DFT results

DFT (r2SCAN) run on AgCuS (Pnma) finished: volume of the conventional unit cell (Z = 4) = 187.4 Å³, volume per atom = 15.62 Å³
DFT (r2SCAN) run on Rh2GaGe (Fm-3m, No. 225) finished: volume of the conventional unit cell (16 atoms) = 221.9 Å³
vdW-DF-cx run on K2EuGeSe5 (P2_1/c, No. 14) finished: volume of the conventional unit cell = 1014 Å³, number of atoms in the cell = 36, volume per atom = 28.16 Å³
PET-MAD-S 1.6 (machine-learned potential) run on Ba2CuO2Cl (R-3m, No. 166) finished: volume of the conventional unit cell (hexagonal axes, Z = 3) = 452.6 Å³, volume per atom = 25.14 Å³